Computed values

r²SCAN gives Pd4Cu (space group I4/mmm) an average Bader charge of Pd of -0.07 e and an average Bader charge of Cu of 0.26 e.
r²SCAN gives YCrIn5 (space group P4/mmm) a Fermi-level density of states of 0.37 per eV per atom.
r²SCAN predicts that CuSbSe (space group Pmn21) has a compression modulus of 73 GPa.
r²SCAN predicts that ilmenite-type MgGeO3 (space group R-3) (no spin) has an elastic shear modulus of 109 GPa and an E of 274 GPa.
r²SCAN predicts that LaNi9Si4 (space group I4/mcm) has an average Bader volume of La of 19.2 Å³, an average Bader volume of Ni of 11.7 Å³ and an average Bader volume of Si of 12.0 Å³.
r2SCAN+rVV10 predicts that CsBiP2S6 (space group P21) has a calculated smallest valence-to-conduction band separation at the same k-point of 2.67 eV and a calculated SOC-corrected band gap of 1.94 eV.
HSE06+SOC predicts that AlSb/AlAs0.3125Sb0.6875 on GaSb(110) has an electron barrier from the first layer into the second layer of -0.109 eV, a hole barrier from the first layer into the second layer of 0.137 eV, a calculated band gap of the first layer of 1.433 eV and a calculated band gap of the second layer of 1.460 eV.
r²SCAN gives the Mn3Al2B2 (0 1 0) surface (space group Cmmm) (top layer a half-occupied layer of Al, then Mn) a WF of 4.0 eV.
r2SCAN with HSE06 band edges predicts that largely disordered Ni3Ba on amorphous ZrO2 with 4.5 O/nm² between them (remark: a learned potential made the glass; doubtful) has a p-type SBH of 4.161 eV.
r2SCAN+rVV10 shifted to the HSE06 gap predicts that NaScPo2 (space group R-3m) has a calculated absorption onset energy minus bandgap of 0.67 eV, a threshold energy for direct absorption of 10 per micrometer of 1.95 eV, a linear absorption coefficient (direct transitions, 589 nm) of 16 per μm and an ideal solar cell efficiency for a 0.5 μm thick absorber with direct absorption only of 14.6 %.
r2SCAN+rVV10 with HSE06 band edges gives Cmcm Ta3N5(110) on Fd-3m MgAl2O4(111) a hole barrier from the film into the substrate of 2.17 eV and an electron barrier from the substrate into the film of -2.86 eV.
r²SCAN gives V/AlN(000-1) an interfacial energy γ of 2.04 J/m2.
r2SCAN+rVV10 with HSE06 band edges gives BaTe3(001) [P-421m] grown on BaSnO3(100) [Pm-3m] a hole barrier from the film into the substrate of 0.716 eV and an electron barrier from the substrate into the film of -0.486 eV.
r2SCAN+rVV10 predicts that Ag4SCl2 (space group P21/m) has a me* of 0.46 m₀.
r²SCAN gives MnFe14Si (space group Cmmm) a local magnetic moment on Mn of 2.96 Bohr magnetons and a local magnetic moment on Si of -0.15 Bohr magnetons.
r2SCAN+rVV10 gives amorphous Ge20Se71S9 (remark: a learned potential made the glass; this method failed its lab check; its conductivities tend to be low) a thermal conductivity at 600 K from Allen-Feldman theory of 0.134 W m⁻¹ K⁻¹.
BLYP gives Zr2Ir3Ni3 (space group Pmmm) (remark: doubtful: it includes the strain energy of another functional's geometry) a ΔEf of -0.6 eV per atom.
r²SCAN predicts that Ru2MnAl (space group P4/mmm) has an EFG tensor eigenvalue Vzz for Ru of 1.66 ×10²¹ V/m², an EFG asymmetry parameter η at the Ru site of 0.09, a size of the Ru NMR quadrupolar coupling CQ of 18.5 MHz, a frequency of the uppermost Ru NQR line of 5.53 MHz, an EFG tensor eigenvalue Vzz for Mn of 1.02 ×10²¹ V/m² and an EFG asymmetry parameter η at the Mn site of 0.17.
r2SCAN and r2SCAN+rVV10 predicts that InAl3Sb4 (space group P-43m) (remark: signs depend on the cell's orientation) has an electro-optic coefficient r41 of -2.47 pm/V.
r2SCAN+rVV10 gives CuMnP2S6 (space group C2) a calculated smallest valence-to-conduction band separation at the same k-point of 0.32 eV.
r²SCAN predicts that Sc5Rh4Ag (space group P4/mmm) has a ρ × λ (worst axis) of 16.8 ×10⁻¹⁶ Ω m².
PET-OMat-S (machine-learned potential) predicts that chalcopyrite cadmium germanium diphosphide (under uniaxial strain of -1.5% in the [001] direction) has a minimum optical phonon frequency ω_min at the Γ point (imaginary modes negative) of 62.45 1/cm.
r²SCAN predicts that HfTiSn (space group P4/nmm) has an EFG tensor eigenvalue Vzz for Hf of -12.9 ×10²¹ V/m², an EFG asymmetry parameter η at the Hf site of 0.10, a size of the Hf NMR quadrupolar coupling CQ of 1052 MHz, a frequency of the uppermost Hf NQR line of 225 MHz, an EFG tensor eigenvalue Vzz for Ti of -0.43 ×10²¹ V/m² and an EFG asymmetry parameter η at the Ti site of 0.54.
PET-OMat-S (machine-learned potential) gives BaPt4Ag (space group F-43m) an isotropic aggregate VP of 3.235 km/s, a vt (polycrystal) of 1.270 km/s and a Debye temperature ΘD from the average sound velocity of 158.3 K.